[DFT (r2SCAN)] bismuth sitting on germanium or silicon sites where the SiO2 layer meets the underlying Si0.75Ge0.25(001), areal density 1.66 × 10¹⁴ cm⁻² (remark: includes band bending; an idealized interface; this method failed its lab check): ΔV_dopant (electron energy, SiO2 − Si0.75Ge0.25) = -0.35 eV